Simulation summary

When ytterbium cobalt hydride (Yb₂CoH₅) [I4mm] is calculated with r2SCAN meta-GGA, the average local spin moment of cobalt inside atom-centered spheres is 0.32 μ_B.
When Rb2VSe3 [C2/m] is calculated with r2SCAN meta-GGA, the average local spin moment of vanadium inside atom-centered spheres is 0.49 μ_B.